Calculated properties

When the tetragonal SnF4(001)/α-Ge3N4(10-10) interface is calculated with r²SCAN+rVV10, the interface separation energy is 0.441 J m-2, the smallest cross-interface atomic separation is 1.71 Å and the interface dipole is 2.61 eV.